DFT results

Q: What does DFT (r2SCAN) give for Mg6SeS5 (C2/m)?
A: The unit-cell volume (Z = 2) is 434.2 Å³.

Q: What does r2SCAN+rVV10 give for ordered InSb₀.₂₅As₀.₇₅ (P4̄3m, No. 215)?
A: The cell volume V is 237.8 Å³, the number of atoms in the cell is 8 and the volume per atom is 29.72 Å³.